Calculated properties

According to r2SCAN, O12PuY6 in R-3, #148 has an electron density of states mass of 15 m_e, an effective density of conduction states at 300 K of 1.5e+21 per cm³, a distance to the next conduction band of its spin of 0.00 eV, a distance to the conduction bottom of the other spin of 0.61 eV, a hole mass of 19 m_e and a hole density of states mass of 9.7 m_e.
At the r2SCAN level, Li3NaO6Ti2 in C2/m, #12 shows an electron density of states mass of 4.7 m_e, an effective density of conduction states at 300 K of 2.5e+20 per cm³, a distance to the next conduction band of 0.04 eV, a hole mass of 1.8 m_e, a hole density of states mass of 3.0 m_e and an effective density of valence states at 300 K of 1.3e+20 per cm³.
At the r2SCAN level, K3Ge(OH)S3·H2O in P-1, #2 shows an electron density of states mass of 0.46 m_e, an effective density of conduction states at 300 K of 7.9e+18 per cm³, a distance to the next conduction band of 0.73 eV, a hole mass of 7.8 m_e, a hole density of states mass of 9.0 m_e and an effective density of valence states at 300 K of 6.7e+20 per cm³.
According to r2SCAN, CaMoO6Sr2 in C2/m, #12 has an electron density of states mass of 1.5 m_e, an effective density of conduction states at 300 K of 4.5e+19 per cm³, a distance to the next conduction band of 0.60 eV, a hole mass of 3.6 m_e, a hole density of states mass of 5.0 m_e and an effective density of valence states at 300 K of 2.8e+20 per cm³.
At the r2SCAN level, GeOSe2Sr in P212121, #19 shows an electron density of states mass of 0.38 m_e, an effective density of conduction states at 300 K of 5.9e+18 per cm³, a distance to the next conduction band of 0.32 eV, a hole mass of 1.4 m_e, a hole density of states mass of 1.4 m_e and an effective density of valence states at 300 K of 4.3e+19 per cm³.
At the r2SCAN level, NaBa2Cu3O6 in Fmmm shows an electron density of states mass of 3.3 m_e, an effective density of conduction states at 300 K of 1.5e+20 per cm³, a distance to the next conduction band of its spin of 0.11 eV, a hole mass of 33 m_e, a hole density of states mass of 18 m_e and an effective density of valence states at 300 K of 2e+21 per cm³.
According to r2SCAN+rVV10, Br6CeKNa in P42nm, #102 has an electron density of states mass of 38 m_e, an effective density of conduction states at 300 K of 5.9e+21 per cm³, a distance to the next conduction band of 0.00 eV, a hole mass of 2.5 m_e, a hole density of states mass of 2.3 m_e and an effective density of valence states at 300 K of 8.6e+19 per cm³.
According to r2SCAN+U, F9Ni2Ra2Rb in R3m, #160 has an electron density of states mass of 13 m_e, an effective density of conduction states at 300 K of 1.2e+21 per cm³, a distance to the next conduction band of its spin of 0.05 eV, a distance to the conduction bottom of the other spin of 0.03 eV, a hole density of states mass of 33 m_e and an effective density of valence states at 300 K of 4.8e+21 per cm³.
At the r2SCAN+rVV10 level, Ca2ErPaSb4 in P2/m shows an electron density of states mass of 0.59 m_e, an effective density of conduction states at 300 K of 1.1e+19 per cm³, a distance to the next conduction band of 0.03 eV, a hole mass of 0.61 m_e, a hole density of states mass of 0.92 m_e and an effective density of valence states at 300 K of 2.2e+19 per cm³.
At the r2SCAN level, LiSr2CuAs2 in P-6m2 shows an electron density of states mass of 0.94 m_e, an effective density of conduction states at 300 K of 2.3e+19 per cm³, a distance to the next conduction band of 0.07 eV, a hole mass of 0.30 m_e, a hole density of states mass of 0.57 m_e and an effective density of valence states at 300 K of 1.1e+19 per cm³.
At the r2SCAN+U+rVV10 level, I3V in C2/c, #15 shows an electron density of states mass of 19 m_e, an effective density of conduction states at 300 K of 2e+21 per cm³, a distance to the next conduction band of its spin of 0.00 eV, a hole mass of 1.2 m_e, a hole density of states mass of 1.8 m_e and an effective density of valence states at 300 K of 6.3e+19 per cm³.
At the r2SCAN+rVV10 level, C8H12N2O6 in P21, #4 shows an electron density of states mass of 4.2 m_e, an effective density of conduction states at 300 K of 2.1e+20 per cm³, a distance to the next conduction band of 0.23 eV, a hole mass of 25 m_e, a hole density of states mass of 14 m_e and an effective density of valence states at 300 K of 1.3e+21 per cm³.
At the r2SCAN+rVV10 level, C8H8F4I2N2 in P21/c, #14 shows an electron density of states mass of 9.4 m_e, an effective density of conduction states at 300 K of 7.3e+20 per cm³, a distance to the next conduction band of 0.00 eV, a hole mass of 7.7 m_e, a hole density of states mass of 12 m_e and an effective density of valence states at 300 K of 1e+21 per cm³.
At the r2SCAN+rVV10 level, Cs3Ho2PrS6 in C2/m, #12 shows an electron density of states mass of 1.2 m_e, an effective density of conduction states at 300 K of 3.2e+19 per cm³, a distance to the next conduction band of 0.55 eV, a hole mass of 1.0 m_e, a hole density of states mass of 1.9 m_e and an effective density of valence states at 300 K of 6.5e+19 per cm³.
At the r2SCAN+rVV10 level, CsK2TaPo4 in I-42m shows an electron density of states mass of 0.85 m_e, an effective density of conduction states at 300 K of 2e+19 per cm³, a distance to the next conduction band of 0.04 eV, a hole mass of 0.69 m_e, a hole density of states mass of 0.63 m_e and an effective density of valence states at 300 K of 1.3e+19 per cm³.
According to r2SCAN, AgF6Sr2 in Cmce, #64 has an electron density of states mass of 24 m_e, an effective density of conduction states at 300 K of 3e+21 per cm³, a distance to the next conduction band of its spin of 0.00 eV, a distance to the conduction bottom of the other spin of 3.52 eV, a hole density of states mass of 18 m_e and an effective density of valence states at 300 K of 2e+21 per cm³.
According to r2SCAN, DyS6Sc2Tl3 in C2/m, #12 has an electron density of states mass of 1.4 m_e, an effective density of conduction states at 300 K of 4.2e+19 per cm³, a distance to the next conduction band of 0.21 eV, a hole mass of 0.37 m_e, a hole density of states mass of 0.45 m_e and an effective density of valence states at 300 K of 7.6e+18 per cm³.
According to r2SCAN, B2LiNdO6Rb2 in Pbcm, #57 has an electron density of states mass of 0.51 m_e, an effective density of conduction states at 300 K of 9.1e+18 per cm³, a distance to the next conduction band of 0.48 eV, a hole mass of 6.9 m_e, a hole density of states mass of 8.5 m_e and an effective density of valence states at 300 K of 6.2e+20 per cm³.
At the r2SCAN+rVV10 level, Br5PaRb in C2/c, #15 shows an electron density of states mass of 12 m_e, an effective density of conduction states at 300 K of 1e+21 per cm³, a distance to the next conduction band of its spin of 0.10 eV, a hole density of states mass of 27 m_e, an effective density of valence states at 300 K of 3.4e+21 per cm³ and a distance to the next valence band of its spin of 2.02 eV.
At the r2SCAN+U level, Cr2O16P5 in P2/c, #13 shows an electron density of states mass of 17 m_e, an effective density of conduction states at 300 K of 1.8e+21 per cm³, a distance to the next conduction band of its spin of 0.00 eV, a distance to the conduction bottom of the other spin of 3.35 eV, a hole mass of 5.3 m_e and a hole density of states mass of 3.4 m_e.
At the r2SCAN level, AcAlO6Os in P312, #149 shows an electron density of states mass of 2.8 m_e, an effective density of conduction states at 300 K of 1.2e+20 per cm³, a distance to the next conduction band of its spin of 0.02 eV, a hole mass of 15 m_e, a hole density of states mass of 17 m_e and an effective density of valence states at 300 K of 1.7e+21 per cm³.
At the r2SCAN+U+rVV10 level, Cl6SrTl2V in R-3, #148 shows an electron density of states mass of 1.2 m_e, an effective density of conduction states at 300 K of 3.1e+19 per cm³, a distance to the next conduction band of its spin of 0.03 eV, a hole mass of 17 m_e, a hole density of states mass of 12 m_e and an effective density of valence states at 300 K of 1.1e+21 per cm³.
According to r2SCAN, La3O6Sc in Cmc21, #36 has an electron density of states mass of 1.3 m_e, an effective density of conduction states at 300 K of 3.5e+19 per cm³, a distance to the next conduction band of 0.26 eV, a hole mass of 4.2 m_e, a hole density of states mass of 6.5 m_e and an effective density of valence states at 300 K of 4.2e+20 per cm³.
According to r2SCAN+rVV10, BaBiSe3 in C2/m, #12 has an electron density of states mass of 1.2 m_e, an effective density of conduction states at 300 K of 3.1e+19 per cm³, a distance to the next conduction band of 0.41 eV, a hole mass of 0.40 m_e, a hole density of states mass of 1.6 m_e and an effective density of valence states at 300 K of 5e+19 per cm³.
According to r2SCAN, K3O9Pu2Y in P-3m1, #164 has an electron density of states mass of 18 m_e, an effective density of conduction states at 300 K of 1.9e+21 per cm³, a distance to the next conduction band of its spin of 0.00 eV, a distance to the conduction bottom of the other spin of 0.04 eV, a hole mass of 12 m_e and a hole density of states mass of 8.4 m_e.
According to r2SCAN+rVV10, Br8Cs6Zn in R-3, #148 has an electron density of states mass of 0.62 m_e, an effective density of conduction states at 300 K of 1.2e+19 per cm³, a distance to the next conduction band of 1.18 eV, a hole mass of 13 m_e, a hole density of states mass of 16 m_e and an effective density of valence states at 300 K of 1.6e+21 per cm³.
According to r2SCAN+rVV10, KCeAgTe3 in P21/m has an electron density of states mass of 34 m_e, an effective density of conduction states at 300 K of 4.9e+21 per cm³, a distance to the next conduction band of 0.00 eV, a hole mass of 1.0 m_e, a hole density of states mass of 2.3 m_e and an effective density of valence states at 300 K of 9e+19 per cm³.
At the r2SCAN+rVV10 level, C13H10O5 in P-1, #2 shows an electron density of states mass of 14 m_e, an effective density of conduction states at 300 K of 1.4e+21 per cm³, a distance to the next conduction band of 0.00 eV, a hole mass of 11 m_e, a hole density of states mass of 13 m_e and an effective density of valence states at 300 K of 1.2e+21 per cm³.
According to r2SCAN, GaK2Li3O4 in P21/c, #14 has an electron density of states mass of 0.49 m_e, an effective density of conduction states at 300 K of 8.7e+18 per cm³, a distance to the next conduction band of 1.25 eV, a hole mass of 3.2 m_e, a hole density of states mass of 5.5 m_e and an effective density of valence states at 300 K of 3.2e+20 per cm³.
According to r2SCAN, MgO12S3Zr in R3c, #161 has an electron density of states mass of 9.3 m_e, an effective density of conduction states at 300 K of 7.1e+20 per cm³, a distance to the next conduction band of 0.00 eV, a hole mass of 9.0 m_e, a hole density of states mass of 5.7 m_e and an effective density of valence states at 300 K of 3.4e+20 per cm³.
According to r2SCAN+rVV10, MgPRb in P4/nmm, #129 has an electron density of states mass of 0.45 m_e, an effective density of conduction states at 300 K of 7.7e+18 per cm³, a distance to the next conduction band of 0.00 eV, a hole mass of 0.94 m_e, a hole density of states mass of 2.4 m_e and an effective density of valence states at 300 K of 9.6e+19 per cm³.
According to r2SCAN+rVV10, C16H12F3NO3 in P-1, #2 has an electron density of states mass of 11 m_e, an effective density of conduction states at 300 K of 9.8e+20 per cm³, a distance to the next conduction band of 0.01 eV, a hole mass of 16 m_e, a hole density of states mass of 10 m_e and an effective density of valence states at 300 K of 8e+20 per cm³.